{"formula": "lanthanum palladium platinum antimonide La₂Pd₃Pt₉Sb₂", "sg": "I4/mmm, No. 139", "xc": "GGA-PBEsol", "unit cell volume (Z = 2) [Å³]": 548.4, "volume per atom [Å³]": 17.14}
{"formula": "Ba4MgIn3", "sg": "P4/mmm", "xc": "r2SCAN meta-GGA", "unit cell volume [Å³]": 316.1, "number of formula units Z": 1}
{"formula": "As₄Ga₅N", "sg": "Imm2, No. 44", "xc": "GFN1-xTB (tight binding)", "unit cell volume (Z = 2) [Å³]": 426.4}
{"formula": "AlBiInP", "sg": "Pmm2, No. 25", "xc": "r2SCAN meta-GGA", "unit cell volume [Å³]": 114.0, "number of atoms in the cell": 4}
{"formula": "tungsten dinitride", "sg": "Fd3̄m, No. 227", "xc": "r2SCAN+rVV10", "unit cell volume [Å³]": 613.2, "number of atoms in the cell": 24}
{"formula": "thorium selenide Th₂Se₅", "sg": "Pbcn, No. 60", "xc": "BLYP", "unit cell volume (28 atoms) [Å³]": 739.2}
{"formula": "Ag2CdZrO4", "sg": "I-4", "xc": "GGA-PBEsol", "unit cell volume (Z = 2) [Å³]": 257.0, "volume per atom [Å³]": 16.06}
{"formula": "B₄C₂KN₃", "sg": "Amm2, No. 38", "xc": "r2SCAN meta-GGA", "unit cell volume (40 atoms) [Å³]": 544.8, "volume per atom [Å³]": 13.62}